Simulation summary

[r2SCAN] CsCl-type GdCd in Pm-3m: unit cell volume = 53.06 Å³, number of atoms in the cell = 2, volume per atom = 26.53 Å³
[vdW-DF3-opt1] orthorhombic magnesium peroxide (MgO2) in Immm: unit cell volume (6 atoms) = 57.23 Å³
[r2SCAN+U] Ba2FePaO6 in Fm-3m: unit-cell volume = 598.8 Å³, number of atoms in the cell = 40, volume per atom = 14.97 Å³
[rev-vdW-DF2] tetragonal tungsten(VI) oxide (WO3) in P4/nmm: unit cell volume (Z = 2) = 111.1 Å³, volume per atom = 13.89 Å³
[PET-OMAD-S (machine-learned potential)] rhombohedral RhPtCu2 in R3m: volume of the conventional unit cell (hexagonal axes) = 156.2 Å³, number of formula units Z = 3
[MACE-MPA-0 (machine-learned potential)] copper (Cu): unit cell volume = 48.22 Å³, number of atoms in the cell = 4, volume per atom = 12.06 Å³
[GFN1-xTB (tight binding)] tetragonal platinum(II) sulfide (PtS) in P4_2/mmc (remark: doubtful: it relaxed to a cell whose proportions differ from the given one's by over 8%): volume of the unit cell (4 atoms) = 74.54 Å³, volume per atom = 18.64 Å³
[r2SCAN+rVV10] Sr3CaSiI4 in C2/m: cell volume V (36 atoms) = 1413 Å³
[r2SCAN] triclinic Ga7Ti(BF4)8 in P1: unit-cell volume (Z = 1) = 742.1 Å³, volume per atom = 15.46 Å³
[r2SCAN] orthorhombic SrCo2Ga3 in Cmcm: cell volume V (24 atoms) = 412.1 Å³
[PBEsol] spinel zinc orthostannate: unit cell volume (Z = 8) = 647.3 Å³
[SevenNet-0 (machine-learned potential)] tetragonal CuAuIn2Te4 in I-4: conventional cell volume (16 atoms) = 525.7 Å³
[r2SCAN] orthorhombic Ba2AgTaO5 in Cmmm: cell volume V = 292.3 Å³, number of formula units Z = 2
[PBEsol] orthorhombic La3Ni3Zn in Cmcm: cell volume V = 565.0 Å³, number of formula units Z = 4, volume per atom = 20.18 Å³
[r2SCAN] tetragonal Mn4Co8ZnGaSn2 in P4/mmm: cell volume V (16 atoms) = 198.6 Å³, volume per atom = 12.41 Å³
[r2SCAN+rVV10] triclinic Re2TcO8Cl2 in P-1: unit-cell volume (Z = 1) = 223.7 Å³